First-principles data

Task: estimate the r²SCAN+rVV10 result for GeV4Te8 (space group F-43m).
Answer: volume of the conventional unit cell (52 atoms) 1375 Å³

Task: estimate the SevenNet-l3i5 (machine-learned potential) result for pyrochlore bismuth ruthenium oxide.
Answer: volume of the conventional unit cell (88 atoms) 1124 Å³ and volume per atom 12.77 Å³

Q: What does MACE-MPA-0 (machine-learned potential) give for Y₂HfC₃ (space group I4/mmm)?
A: The volume of the conventional unit cell (12 atoms) is 180.8 Å³.

Q: What does r²SCAN+rVV10 give for BaSmAgS₃ (space group Cmcm)?
A: The volume of the conventional unit cell (Z = 4) is 591.4 Å³.

Q: What does EAM (force field) give for FeCo7 (space group Fmmm)?
A: The volume of the conventional unit cell is 358.2 Å³ and the number of atoms in the cell is 32.

Task: estimate the r²SCAN+U result for KVCl₃ (space group Pnma).
Answer: volume of the conventional unit cell 506.6 Å³, number of atoms in the cell 20 and volume per atom 25.33 Å³

Task: estimate the HSE06 result for SnMgSeTe (space group P63mc).
Answer: volume of the conventional unit cell 253.5 Å³ and number of formula units Z 2

Q: What does PBEsol give for CsGaH₄ (space group Pnma)?
A: The volume of the conventional unit cell is 439.7 Å³, the number of formula units Z is 4 and the volume per atom is 18.32 Å³.

Q: What does r²SCAN give for MgO (space group P3m1)?
A: The volume of the conventional unit cell (Z = 6) is 142.2 Å³.

Task: estimate the PBEsol result for HfZrSn₂O₈ (space group P-1).
Answer: volume of the conventional unit cell 148.6 Å³ and number of formula units Z 1

Task: estimate the PET-OMat-S (machine-learned potential) result for NaAuTe (space group P6₃/mmc).
Answer: volume of the conventional unit cell (Z = 2) 167.4 Å³ and volume per atom 27.91 Å³

Task: estimate the PET-OMAD-S (machine-learned potential) result for Ru₃Pt (space group Pm-3m).
Answer: volume of the conventional unit cell (Z = 1) 54.82 Å³

Q: What does HSE06 give for SrRu₂H₆ (space group Fd-3m)?
A: The volume of the conventional unit cell (72 atoms) is 640.8 Å³.

Q: What does r²SCAN+rVV10 give for MnIn₂F₆ (space group P-1)?
A: The volume of the conventional unit cell is 121.6 Å³ and the number of atoms in the cell is 9.

Q: What does rMS-RPBEl give for Ga₂AlN₂P (space group P3m1)?
A: The volume of the conventional unit cell (6 atoms) is 84.19 Å³.

Q: What does PET-OMAD-S+D3(BJ) (machine-learned potential) give for corundum-type In2O3 (space group R-3c)?
A: The volume of the conventional unit cell (hexagonal axes, Z = 6) is 377.2 Å³.